With r2SCAN+U+rVV10, harmonic, at constant volume, we obtain for VO2F (Pm) a vibrational heat capacity Cv at 298 K from r2SCAN+U harmonic phonons of 73.2 J/(mol K).
With r2SCAN+U, harmonic, at constant volume, we obtain for Ruddlesden-Popper Ca4Mn3O10 a vibrational heat capacity Cv at 298 K from r2SCAN+U harmonic phonons of 326 J/(mol K).
With harmonic phonons (r2SCAN+U, with PBE+U's Born charges), we obtain for Li2CrO2F (P-3m1) a vibrational heat capacity Cv at 298 K from r2SCAN+U harmonic phonons of 113.4 J/(mol K).
Calculations on GdFeO3-type YTiO3 with r2SCAN+U, harmonic, at constant volume yield a vibrational heat capacity Cv at 298 K from r2SCAN+U harmonic phonons of 98.5 J/(mol K).